First-principles data

According to r2SCAN, K2HfBr6 (C2/m) (keeping the Tl2HfBr6 lattice) has a mean nearest-neighbour (NN) spacing of 2.770 Å and an average of the 5 shortest interatomic distances from the K site of 3.417 Å.